At the r2SCAN meta-GGA level, Ca2P6Pt4Sr3Zn2 (P-3m1) shows an intermediate plasma frequency ωp normalized to the smallest ωp of 17.8.